Calculated properties

compound & symmetry & method & result \\
\hline
Mg$_{6}$SiO$_{8}$ & No. 225 & DFT (r2SCAN) & mean Bader charge (Mg) 1.75 e; mean Bader charge (Si) 3.29 e; mean Bader charge (O) -1.72 e \\
V$_{6}$AlSb (vanadium aluminum antimonide) & No. 200 & DFT (r2SCAN) & mean Bader charge (V) 0.23 e; mean Bader charge (Al) 0.05 e; mean Bader charge (Sb) -1.42 e \\
Sr$_{3}$CrV$_{2}$O$_{9}$ (strontium chromium vanadium oxide) & No. 164 & r2SCAN+U & mean Bader charge (Sr) 1.63 e; mean Bader charge (Cr) 1.89 e; mean Bader charge (V) 2.29 e; mean Bader charge (O) -1.26 e \\
Yb$_{3}$PbO (ytterbium lead oxide) & No. 221 & DFT (r2SCAN) & mean Bader charge (Yb) 1.24 e; mean Bader charge (Pb) -2.21 e; mean Bader charge (O) -1.52 e \\
intermetallic Sc$_{2}$TaPd$_{9}$ & No. 123 & DFT (r2SCAN) & mean Bader charge (Sc) 1.66 e; mean Bader charge (Ta) 1.62 e; mean Bader charge (Pd) -0.55 e \\
CuMgP$_{2}$O$_{7}$ & No. 2 & r2SCAN+U & mean Bader charge (Cu) 1.34 e; mean Bader charge (Mg) 1.79 e; mean Bader charge (P) 3.90 e; mean Bader charge (O) -1.56 e \\
RbNaOs2O8 & C2/m & DFT (r2SCAN) & mean Bader charge (Rb) 0.91 e; mean Bader charge (Na) 0.91 e; mean Bader charge (Os) 2.60 e; mean Bader charge (O) -0.88 e \\
Na$_{3}$Mn$_{2}$ScSe$_{6}$ (sodium manganese scandium selenide) & No. 12 & DFT (r2SCAN) & mean Bader charge (Na) 0.85 e; mean Bader charge (Mn) 1.23 e; mean Bader charge (Sc) 1.82 e; mean Bader charge (Se) -1.14 e \\
ScTi$_{2}$AlN (scandium titanium aluminum nitride) & No. 123 & DFT (r2SCAN) & mean Bader charge (Sc) 1.43 e; mean Bader charge (Ti) 1.12 e; mean Bader charge (Al) -1.61 e; mean Bader charge (N) -2.06 e \\
intermetallic MoMnFe$_{4}$ & No. 216 & DFT (r2SCAN) & mean Bader charge (Mo) 0.35 e; mean Bader charge (Mn) 0.48 e; mean Bader charge (Fe) -0.21 e \\
rocksalt KBr & - & r2SCAN+rVV10 & mean Bader charge (K) 0.84 e; mean Bader charge (Br) -0.84 e \\
Cu$_{6}$I$_{5}$Cl & No. 156 & r2SCAN+rVV10 & mean Bader charge (Cu) 0.39 e; mean Bader charge (I) -0.34 e; mean Bader charge (Cl) -0.62 e \\